Computed values

At the PBEsol level, Mg2Ti2C (R-3m) shows an electrical resistivity of a square nanowire 8 nm wide at 300 K of 42.1 μΩ cm. According to PBEsol, B2 TiFe has an electrical resistivity of a square nanowire 8 nm wide at 300 K of 33.9 μΩ cm. According to PBEsol, MoPt (Pmma) has an electrical resistivity of a square nanowire 8 nm wide at 300 K of 20.3 μΩ cm. At the PBEsol level, ScRhH3 (Cmcm) shows an electrical resistivity of a square nanowire 8 nm wide at 300 K of 6.0 μΩ cm. At the PBEsol level, L12 MgAg3 shows an electrical resistivity of a square nanowire 8 nm wide at 300 K of 12.6 μΩ cm. At the PBEsol level, TiMoH4 (P4/mmm) shows an electrical resistivity of a square nanowire 8 nm wide at 300 K of 22.2 μΩ cm and an electron–phonon resistivity ρe-ph at 300 K times mass density of 110.6 μΩ cm g/cm³. At the PBEsol level, ZrSiTe (zirconium silicon telluride) (P4/nmm) shows an electrical resistivity of a square nanowire 8 nm wide at 300 K of 82.0 μΩ cm. According to PBEsol, HfVGaC (P-6m2) has an electrical resistivity of a square nanowire 8 nm wide at 300 K of 64.3 μΩ cm. At the PBEsol level, Ba2Cd2I (P63/mmc) shows an electrical resistivity of a square nanowire 8 nm wide at 300 K of 53.2 μΩ cm. According to PBEsol, CaZn2 (Imma) has an electrical resistivity of a square nanowire 8 nm wide at 300 K of 35.0 μΩ cm. According to PBEsol, La3GaN (R-3c) has an electrical resistivity of a square nanowire 8 nm wide at 300 K of 76.8 μΩ cm. At the PBEsol level, HfTiMoB2 (Amm2) shows an electrical resistivity of a square nanowire 8 nm wide at 300 K of 17.4 μΩ cm. At the PBEsol level, CrB-type YGe shows an electrical resistivity of a square nanowire 8 nm wide at 300 K of 18.5 μΩ cm. At the PBEsol level, MgRh2Sn (Fm-3m) shows an electrical resistivity of a square nanowire 8 nm wide at 300 K of 39.3 μΩ cm. At the PBEsol level, Ti4InC2S (P-6m2) shows an electrical resistivity of a square nanowire 8 nm wide at 300 K of 28.2 μΩ cm. According to PBEsol, beta-nickel monoaluminide has an electrical resistivity of a square nanowire 8 nm wide at 300 K of 15.2 μΩ cm. At the PBEsol level, BaGaH (R-3m) shows an electrical resistivity of a square nanowire 8 nm wide at 300 K of 77.5 μΩ cm. At the PBEsol level, YRuPO (P4/nmm) shows an electrical resistivity of a square nanowire 8 nm wide at 300 K of 53.8 μΩ cm. At the PBEsol level, NiAs-type cobalt monoantimonide (P63/mmc) shows an electrical resistivity of a square nanowire 8 nm wide at 300 K of 17.9 μΩ cm. At the PBEsol level, Li2AuSn (F-43m) shows an electrical resistivity of a square nanowire 8 nm wide at 300 K of 23.4 μΩ cm. At the PBEsol level, Li2PtF (R-3m) shows an electrical resistivity of a square nanowire 8 nm wide at 300 K of 10.7 μΩ cm. According to PBEsol, WAl5 (P6322) has an electrical resistivity of a square nanowire 8 nm wide at 300 K of 35.0 μΩ cm. At the PBEsol level, SrZnAl2Si (I4mm) shows an electrical resistivity of a square nanowire 8 nm wide at 300 K of 40.4 μΩ cm. According to PBEsol, Pd3Be (P4/mmm) has an electrical resistivity of a square nanowire 8 nm wide at 300 K of 7.8 μΩ cm. According to PBEsol, LiAg6In (Fm-3m) has an electrical resistivity of a square nanowire 8 nm wide at 300 K of 18.6 μΩ cm. At the PBEsol level, LiPd2Al (I4/mmm) shows an electrical resistivity of a square nanowire 8 nm wide at 300 K of 10.2 μΩ cm. According to PBEsol, SrIn2 (P63/mmc) has an electrical resistivity of a square nanowire 8 nm wide at 300 K of 76.2 μΩ cm. According to PBEsol, Ca2RhH6 (Fm-3m) has an electrical resistivity of a square nanowire 8 nm wide at 300 K of 44.0 μΩ cm. According to PBEsol, LiPt (P-6m2) has an electrical resistivity of a square nanowire 8 nm wide at 300 K of 7.8 μΩ cm. According to PBEsol, AcAlSi2 (P-3m1) has an electrical resistivity of a square nanowire 8 nm wide at 300 K of 33.4 μΩ cm. At the PBEsol level, NaCl-type indium monoselenide shows an electrical resistivity of a square nanowire 8 nm wide at 300 K of 45.6 μΩ cm. According to PBEsol, VRuOsGa (F-43m) has an electrical resistivity of a square nanowire 8 nm wide at 300 K of 52.3 μΩ cm.